Computed values

Task: estimate the DFT-PBE result for SnSi3C2Ge2 in P3m1.
Answer: conventional cell volume 139.2 Å³, number of formula units Z 1 and volume per atom 17.41 Å³

Q: What does vdW-DF2 give for InSb-I?
A: The conventional cell volume is 320.2 Å³ and the number of formula units Z is 4.

Q: What does DFT-r2SCAN give for Rh4AgGa5 in P4/mmm?
A: The conventional cell volume is 142.1 Å³, the number of formula units Z is 1 and the volume per atom is 14.21 Å³.

Task: estimate the DFT-PBE result for CuEuP in P63/mmc.
Answer: conventional cell volume (6 atoms) 116.7 Å³ and volume per atom 19.46 Å³